DFT results

According to r²SCAN+rVV10, La₄SiSbS₂ in No. 10 has a volume of the conventional unit cell of 232.4 Å³ and a number of atoms in the cell of 8.